First-principles data

calcium tetraboride (CaB₄) (No. 127); r²SCAN; C_abs/V of a small sphere in water (400–700 nm): 12 μm²/μm³; C_abs/V of a small sphere in water (700–1350 nm): 7.5 μm²/μm³
Ti₄SnC₂Bi (No. 187); r²SCAN; C_abs/V of a small sphere in water (400–700 nm): 15 μm²/μm³; C_abs/V of a small sphere in water (700–1350 nm): 6.0 μm²/μm³
Mg₆RhAg (No. 139); r²SCAN; C_abs/V of a small sphere in water (400–700 nm): 14 μm²/μm³; C_abs/V of a small sphere in water (700–1350 nm): 4.0 μm²/μm³
Pt₇GaGe₂ (No. 139); r²SCAN; C_abs/V of a small sphere in water (400–700 nm): 13 μm²/μm³; C_abs/V of a small sphere in water (700–1350 nm): 4.3 μm²/μm³
BaAu₅ (No. 155); r²SCAN; C_abs/V of a small sphere in water (400–700 nm): 27 μm²/μm³; C_abs/V of a small sphere in water (700–1350 nm): 4.6 μm²/μm³
Y₂RuPd (No. 225); r²SCAN; C_abs/V of a small sphere in water (400–700 nm): 23 μm²/μm³; C_abs/V of a small sphere in water (700–1350 nm): 5.1 μm²/μm³
YPt2Zn (Pnma); r²SCAN; C_abs/V of a small sphere in water (400–700 nm): 14 μm²/μm³; C_abs/V of a small sphere in water (700–1350 nm): 6.5 μm²/μm³
Mn₅Si (No. 123); r²SCAN; C_abs/V of a small sphere in water (400–700 nm): 14 μm²/μm³; C_abs/V of a small sphere in water (700–1350 nm): 5.7 μm²/μm³
Hf5Nb (P-62m); r²SCAN; C_abs/V of a small sphere in water (400–700 nm): 12 μm²/μm³; C_abs/V of a small sphere in water (700–1350 nm): 3.9 μm²/μm³
Sc4NiRh2 (R-3m); r²SCAN; C_abs/V of a small sphere in water (400–700 nm): 19 μm²/μm³; C_abs/V of a small sphere in water (700–1350 nm): 5.7 μm²/μm³
LaBi₂Cu₂O₄Se₂ (No. 139); r2SCAN+rVV10; C_abs/V of a small sphere in water (400–700 nm): 5.9 μm²/μm³; C_abs/V of a small sphere in water (700–1350 nm): 4.3 μm²/μm³
MgMnGa₂ (No. 123); r²SCAN; C_abs/V of a small sphere in water (400–700 nm): 11 μm²/μm³; C_abs/V of a small sphere in water (700–1350 nm): 3.3 μm²/μm³